First-principles data

Within GGA-PBEsol, hexagonal LaLiGa [P63/mmc] is found to have a volume of the conventional unit cell (6 atoms) of 134.0 Å³. trigonal LiInS2 [P3m1] was studied in r²SCAN, where its volume of the conventional unit cell equals 82.00 Å³ and its number of atoms in the cell equals 4. Within LDA, tetragonal ordered Ge0.875Si0.125 [P-4m2] is found to have a volume of the conventional unit cell (8 atoms) of 177.5 Å³. Within LDA, α-Ga2O3 [R-3c] is found to have a volume of the conventional unit cell (hexagonal axes) of 281.3 Å³ and a number of atoms in the cell of 30. LuSe2 [C2/m] was studied in PET-MAD-S 1.6 (machine-learned potential), where its volume of the conventional unit cell (Z = 4) equals 318.7 Å³. Within HISS, monoclinic Y6Ag4AlGa [C2/m] is found to have a volume of the conventional unit cell of 577.2 Å³ and a number of formula units Z of 2. Within r2SCAN+rVV10, Ge3Se2S [Amm2] is found to have a volume of the conventional unit cell (Z = 2) of 276.5 Å³. rhombohedral Li5NCl2 [R-3m] was studied in PET-MAD-S 1.6 (machine-learned potential), where its volume of the conventional unit cell (hexagonal axes) equals 326.5 Å³, its number of atoms in the cell equals 24 and its volume per atom equals 13.61 Å³. Within r2SCAN+rVV10, tetragonal Cd2AsCl [P-4m2] is found to have a volume of the conventional unit cell of 112.0 Å³ and a number of formula units Z of 1. Within LAK, rock-salt ZrN [Fm-3m] is found to have a volume of the conventional unit cell (8 atoms) of 99.17 Å³ and a volume per atom of 12.40 Å³. tetragonal Hf2MnRh [P4/mmm] was studied in LDA, where its volume of the conventional unit cell equals 62.03 Å³ and its number of formula units Z equals 1. Within GGA-PBEsol, cubic Na2MgPdH6 [Fm-3m] is found to have a volume of the conventional unit cell (40 atoms) of 416.8 Å³. hexagonal ScRhGe [P-62m] was studied in GGA-PBEsol, where its volume of the conventional unit cell (Z = 3) equals 144.5 Å³. Within GGA-PBEsol, Cu3Sc2InO6 [C2/m] (remark: doubtful: it relaxed to a cell whose proportions differ from the given one's by over 8%) is found to have a volume of the conventional unit cell (Z = 2) of 312.0 Å³. MgZnSe2 [P-4m2] was studied in PBEsol+D3(BJ), where its volume of the conventional unit cell (4 atoms) equals 93.89 Å³. Within r²SCAN, orthorhombic Ca3Ag2Sn3 [Cmcm] is found to have a volume of the conventional unit cell of 837.4 Å³ and a number of atoms in the cell of 32. Within r2SCAN+rVV10, cubic RbTaBr6 [F-43m] is found to have a volume of the conventional unit cell of 1132 Å³ and a number of atoms in the cell of 32. Within OFR2, monoclinic SrZn2InSi [C2] is found to have a volume of the conventional unit cell of 207.7 Å³, a number of formula units Z of 2 and a volume per atom of 20.77 Å³. MoSSe [P63mc] was studied in CHGNet 0.3.0+D3(BJ) (machine-learned potential), where its volume of the conventional unit cell (Z = 2) equals 110.4 Å³ and its volume per atom equals 18.40 Å³. tetragonal IrPd2 [I4/mmm] was studied in PET-OMat-S (machine-learned potential), where its volume of the conventional unit cell equals 89.86 Å³ and its number of atoms in the cell equals 6. Within rev-vdW-DF2, trigonal ZrMo3Se5Te3 [P3m1] is found to have a volume of the conventional unit cell (12 atoms) of 275.5 Å³. Within r²SCAN, monoclinic Mg4SnSe2STe2 [Pm] is found to have a volume of the conventional unit cell of 470.1 Å³ and a number of formula units Z of 2. triclinic Li2NiW2O8 [P-1] was studied in GGA-PBE, where its volume of the conventional unit cell equals 137.7 Å³, its number of atoms in the cell equals 13 and its volume per atom equals 10.60 Å³. Within PET-MAD-S 1.6 (machine-learned potential), Rb3K3TeS2Se3 [R3] is found to have a volume of the conventional unit cell (hexagonal axes, 36 atoms) of 1329 Å³.